Computed values

Compound; Space group; Theory; Remark; Result
amorphous Si–La–O (23.6 at.% Si, 11.6 at.% La and 64.7 at.% O); -; r2SCAN+rVV10; a learned potential made the glass; "lattice vibrational entropy at 300 K 2.13 k_B per atom; zero-point energy 88.3 meV atom⁻¹"
RhCo2Ni; P3m1, No. 156; PBEsol+DMFT; -; coefficient of the T-linear term in the electronic heat capacity 52.96 mJ/(mol K²)
Mn3Al2Ge3O12 garnet; -; harmonic phonons (r2SCAN+U, with PBEsol+U's Born charges); -; "vibrational entropy at 298 K (r2SCAN+U) 352 J/(mol K); r2SCAN+U harmonic constant-volume heat capacity at 298 K 362 J/(mol K); minimum phonon frequency over cell-doubling q-points calculated with r2SCAN+U (negative values indicate imaginary modes) 89 1/cm; upper limit over lower limit of the lowest-frequency gap in the r2SCAN+U phonon spectrum (set to 1 without a gap) 1.14; highest Γ-point phonon frequency without LO-TO splitting (r2SCAN+U) 873 1/cm; wavenumber of the largest imaginary mode at the r²SCAN+U level (written as negative, 0 if absent) 0 1/cm"
amorphous NiAlSiB (atomic ratio Ni:Al:Si:B = 50:29:9:12); -; r2SCAN; "a learned potential made the glass; some cells are partly ordered"; "lattice vibrational entropy at 300 K 2.96 k_B per atom; zero-point energy 49.4 meV atom⁻¹"
Sc6Mg2N; Fm-3m, No. 225; r2SCAN; -; "distance to the convex hull 33 meV atom⁻¹; atomization energy per atom 4.07 eV atom⁻¹; N(EF) 0.67 per eV per atom; unenhanced Sommerfeld coefficient γ 14.13 mJ/(mol K²); theoretical density 2.90 g cm⁻³"
Pt3CuBe2; P4/mmm; r2SCAN; -; "distance to the convex hull 0.0 meV atom⁻¹; atomization energy per atom 5.37 eV atom⁻¹; N(EF) 0.25 per eV per atom; unenhanced Sommerfeld coefficient γ 3.54 mJ/(mol K²); theoretical density 15.33 g cm⁻³; DFT+SOC formation energy -0.591 eV atom⁻¹"
Mg6Zn5; C2/m, No. 12; r2SCAN; -; "distance to the convex hull 65 meV atom⁻¹; atomization energy per atom 1.65 eV atom⁻¹; N(EF) 0.31 per eV per atom; unenhanced Sommerfeld coefficient γ 7.9 mJ/(mol K²); theoretical density 3.86 g cm⁻³"
MgAgAl; Amm2; r2SCAN; -; "distance to the convex hull 23 meV atom⁻¹; atomization energy per atom 2.85 eV atom⁻¹; N(EF) 0.25 per eV per atom; unenhanced Sommerfeld coefficient γ 1.80 mJ/(mol K²); theoretical density 4.85 g cm⁻³"
SnVO2; C2/m; r2SCAN+U; -; "heat capacity at 50 K and constant volume 16.8 J/(mol K); heat capacity at 100 K and constant volume 37.2 J/(mol K); heat capacity at 200 K and constant volume 68.0 J/(mol K); heat capacity at 298 K and constant volume 82.4 J/(mol K); heat capacity at 600 K and constant volume 94.8 J/(mol K); heat capacity at 1000 K and constant volume 98.0 J/(mol K)"
TaFe3; Pm-3m; PBEsol+DMFT; -; coefficient of the T-linear term in the electronic heat capacity 36.968 mJ/(mol K²)
YbNiGa4; Cmcm; r2SCAN; -; "distance to the convex hull 0.0 meV atom⁻¹; atomization energy per atom 3.53 eV atom⁻¹; N(EF) 0.37 per eV per atom; unenhanced Sommerfeld coefficient γ 5.22 mJ/(mol K²); theoretical density 8.50 g cm⁻³; DFT+SOC formation energy -0.534 eV atom⁻¹"
MoIr2Co; Ama2, No. 40; PBEsol+DMFT; -; coefficient of the T-linear term in the electronic heat capacity 11.632 mJ/(mol K²)